DFT results

PET-MAD-S 1.6 (machine-learned potential) predicts that SrMgPtGe$_2$ [I-4m2] (+2.25% (001) biaxial strain) has an E(ε) − E(0) of 6.678 meV/atom and a ⟨σ$_∥$⟩ (tension positive) of 2.237 GPa.